Simulation summary

MnVTe4 (space group P2/m) by r2SCAN+rVV10 => saturation magnetisation μ_0M_s 0.34 T, spin polarization ratio at the Fermi level 45 %
silver metaborate (space group Cc) by r²SCAN => mass-specific isochoric heat capacity at 298 K 0.426 J/(g K)
Pt3C (space group P6322) by r²SCAN (remark: doubtful: two programs disagree under PBEsol) => 589 nm refractive index 2.985, optical extinction coefficient at a wavelength of 589 nm 2.716, 193 nm refractive index 1.972
Rb2Na2Mg3ZnAs4 (space group Fmm2) by GGA-PBEsol (remark: doubtful) => average ε_∞ 8.390, isotropically averaged refractive index n(λ → ∞) 2.897
BaCa14La (space group P4/mmm) by r²SCAN => fractional change in magnetic moment per fractional change in volume 0.33
Ge(PO4)(OH) (space group P21/c) by r2SCAN shifted to the HSE06 gap => threshold energy for direct absorption of 1 per micrometer 6.51 eV, calculated absorption threshold measured from the band-gap energy 0.87 eV, threshold energy for direct absorption of 10 per micrometer 7.37 eV, direct-transition absorption coefficient α(589 nm) 0.00 per μm, η_max of an ideal 0.5 μm thick solar cell (direct transitions only) 0.0 %
iridium(IV) oxide (space group P42/mnm), dilute O-site F by r²SCAN => dissolution enthalpy under solute-saturated conditions 0.78 eV, volume change 2.8 Å³ per solute atom
Na6MgSn2 (space group C2/m), (001) surface, 9.2 Å film by GGA-PBEsol => E_surf 0.25 J m⁻²
Sc2Pt4GaAl (space group P4/mmm) by r²SCAN => partial DOS of Sc 3d states at E_F per eV and Sc atom 0.42, partial DOS of Pt 5d states at E_F per eV and Pt atom 0.30, partial DOS of Ga 4s states at E_F per eV and Ga atom 0.093, partial DOS of Ga 4p states at E_F per eV and Ga atom 0.33, partial DOS of Al 3p states at E_F per eV and Al atom 0.32
TlAl7Cr7SnSb8O48 (space group C2) by r2SCAN+U (remark: the magnetic order is undecided) => highest magnetic moment on any atom 1.76 Bohr magnetons
Mg2MnWO6 (space group R3) by r2SCAN+U and HSE06 => ν of the strongest IR band 486 cm⁻¹, I_IR of the strongest band 2003 km/mol, total IR intensity 9435 km/mol, ω_LO,max 808 cm⁻¹
zinc telluride (space group P63mc) by r2SCAN and r2SCAN+rVV10 => n (E ⊥ c) 2.788, n_c 2.793; vs experiment: ZnTe (F-43m): refractive index 2.98 (at 632 nm); ZnTe (cubic, point group -43m, F-43m): refractive index 2.93 (single crystal, at 690 nm)
Nb4Ru7Ge6 (space group Im-3m) by r²SCAN => unscreened free-electron (Drude) plasma energy 1.88 eV, lowest plasmon energy 21.53 eV, percentage of solar radiation absorbed by an opaque slab 41 %, luminous transmittance of a 10 nm thick film 13 %, interband ε_2 averaged over 800–2500 nm 35
NiPt5Cu4Ga2 (space group C2/m), at 4 GPa by HSE => V/N 13.2 Å^3/atom
rankinite (tricalcium disilicate), hole transport by HSE06+SOC => thermopower S with 1e+18 carriers/cm³ at 600 K 722 μV K⁻¹, thermopower S with 1e+19 carriers/cm³ at 600 K 523 μV K⁻¹, thermopower S with 1e+20 carriers/cm³ at 600 K 326 μV K⁻¹, thermopower S with 1e+21 carriers/cm³ at 600 K 134 μV K⁻¹
Ba2CaWO6 (space group I4/m), La on Ca's site, in the growth that favours it most by r2SCAN with HSE06 band edges (remark: further charges may be stable) => formation energy E_f of the defect with charge +1 for a Fermi level at the top of the valence band -3.38 eV